According to MACE-MPA-0 (machine-learned potential), L12 MnPt3 (Pm-3m) has a unit cell volume of 60.66 Å³ and a number of formula units Z of 1.
At the r2SCAN meta-GGA level, Rb2AuRhF6 (Fm-3m, cubic) shows a unit cell volume (Z = 4) of 668.8 Å³.
At the r2SCAN+rVV10 level, AgAl3 (Cmcm) shows a unit cell volume (16 atoms) of 260.2 Å³.
At the r2SCAN meta-GGA level, Dy3SiS2 (Immm) shows a unit cell volume of 268.2 Å³, a number of formula units Z of 2 and a volume per atom of 22.35 Å³.